{"formula": "orthorhombic Ti2NiSn", "sg": "Ama2", "xc": "PBE", "volume of the unit cell [Å³]": 265.8, "number of atoms in the cell": 16}
{"formula": "rhombohedral NaIrO2", "sg": "R-3m", "xc": "r2SCANh", "cell volume (hexagonal axes) [Å³]": 131.6, "number of formula units Z": 3}
{"formula": "orthorhombic SiGe", "sg": "I2_12_12_1", "xc": "LDA", "cell volume (16 atoms) [Å³]": 329.7}
{"formula": "hexagonal V4GaSiN2", "sg": "P-6m2", "xc": "r2SCAN", "unit-cell volume [Å³]": 91.12, "number of atoms in the cell": 8}